First-principles data

cubic CoZr6Cl15 in Im-3m, cubic by r2SCAN + spin-orbit coupling => spin-splitting parameter α of the conduction band 0.00 eV Å